Simulation summary

compound; symmetry; theory; result
CaLaZnNbN4; I-4; HSE06 hybrid DFT; "calculated least direct gap 3.39 eV; calculated band gap with spin-orbit coupling 3.18 eV"
FeTi7C6N2; Fm-3m, cubic; r2SCAN meta-GGA; net moment 0.00 μB/atom